{"compound": "Pu2CeLiS4", "space_group": "P2/m", "method": "r²SCAN", "D(EF) [per eV per atom]": 0.47}
{"compound": "ordered Sn0.5Ge0.5Te", "space_group": "R3m", "system": "missing Te atom, site 3a at 0 0 0.78", "method": "r²SCAN+rVV10 with HSE06 band edges", "remark": "further charges may be stable", "(+1/0) level relative to the valence band maximum [eV]": 0.05, "(+1/0) level's depth below the conduction band minimum [eV]": 0.23}
{"compound": "MgGa2O4", "space_group": "P4122", "method": "r²SCAN", "dominant Raman mode frequency [1/cm]": 562, "area percentage of the strongest Raman peak": 20, "absolute Raman efficiency of the dominant peak [×10⁻⁹ per cm per sr]": 14, "total Raman scattering efficiency [×10⁻⁹ per cm per sr]": 73, "average electronic dielectric constant": 3.56}
{"compound": "AlB2-type HfB2", "space_group": "P6/mmm", "method": "HSE06 + spin-orbit coupling", "intrinsic electrical conductivity in the a direction divided by the relaxation time at room temperature [×10¹⁸ per Ω m s]": 510, "intrinsic electrical conductivity in the a direction divided by the relaxation time at 600 K [×10¹⁸ per Ω m s]": 510, "intrinsic electrical conductivity in the a direction divided by the relaxation time at 900 K [×10¹⁸ per Ω m s]": 500, "intrinsic c-axis conductivity per unit relaxation time (σc/τ) at room temperature [×10¹⁸ per Ω m s]": 470, "intrinsic c-axis conductivity per unit relaxation time (σc/τ) at T = 600 K [×10¹⁸ per Ω m s]": 470, "intrinsic c-axis conductivity per unit relaxation time (σc/τ) at T = 900 K [×10¹⁸ per Ω m s]": 470}
{"compound": "ZnNa2Cl2F2", "space_group": "C2/m", "method": "r²SCAN", "shortest Zn–F bond length [Å]": 1.93, "shortest Na–F bond length [Å]": 2.26, "shortest Zn–Cl bond length [Å]": 2.53}
{"compound": "SbF3 (antimony trifluoride)", "space_group": "Ama2", "method": "HSE06+D3", "absorption edge at α = 10 μm⁻¹ [eV]": 6.087, "reflectance (589 nm) [%]": 5.686, "refractive index at 589 nm": 1.626, "k (589 nm)": 0.000, "refractive index at 193 nm": 2.558, "k (193 nm)": 0.870, "measured": "refractive index = 1.62 (at 589 nm, middle principal value)"}
{"compound": "NbVNi4", "space_group": "Pmmn", "method": "PET-OMat-S (machine-learned potential)", "lowest Γ-point phonon frequency excluding acoustic modes (imaginary reported as negative) [1/cm]": 99.63}
{"compound": "BeHg2Te3", "space_group": "Cmc2_1", "method": "G0W0 with the Wannier-Mott model (from r²SCAN)", "remark": "with the binding by the Wannier-Mott model", "calculated optical band gap (G0W0-BSE) [eV]": 1.34, "energy of the lowest-lying direct excitonic state at the G₀W₀+BSE level [eV]": 1.34}
{"compound": "YbCs3Br6", "space_group": "P4_2/m", "method": "r²SCAN+rVV10", "hull distance [meV/atom]": 0.0, "cohesive energy [eV/atom]": 3.40, "density [g/cm^3]": 4.69, "formation energy with SOC [eV/atom]": -2.060}
{"compound": "Al3RhNi2Zr3", "space_group": "P-62m", "method": "r²SCAN", "mean Bader atomic volume of zirconium [Å^3]": 14.5, "mean Bader atomic volume of nickel [Å^3]": 22.0, "mean Bader atomic volume of rhodium [Å^3]": 29.0, "mean Bader atomic volume of aluminum [Å^3]": 10.3}
{"compound": "PuSrO4", "space_group": "C2/m", "method": "r²SCAN", "elastic modulus c11 [GPa]": 177, "elastic modulus c12 [GPa]": 122, "elastic modulus c13 [GPa]": 88.2, "elastic modulus c22 [GPa]": 214, "elastic modulus c23 [GPa]": 96.9, "elastic modulus c33 [GPa]": 212}
{"compound": "C28H18N4O8Zn2", "space_group": "P-1", "method": "r²SCAN+rVV10", "average Bader charge of N [e]": -1.36, "average Bader charge of H [e]": 0.11, "average Bader charge of Zn [e]": 1.36, "average Bader charge of C [e]": 0.39, "average Bader charge of O [e]": -1.26}